DFT results

Formula, Space group, Method, Mean Ta-site bond distance (CN = 8) [Å]
Nb2TaMo6, C2/m, PBEsol, 2.763